Simulation summary

Compound	Space group	Theory	Result
CuCs₂AsSe₄	No. 82	HSE	cell volume 520.3 Å³; number of formula units Z 2
Cs3AgCl4	C2	r²SCAN	cell volume (Z = 4) 1052 Å³; volume per atom 32.87 Å³
SiGeO₄	No. 1	MACE-MPA-0 (machine-learned potential)	cell volume 252.1 Å³; number of formula units Z 3
Pt2GeSi	Pmc21	GGA-PBE	cell volume 129.2 Å³; number of formula units Z 2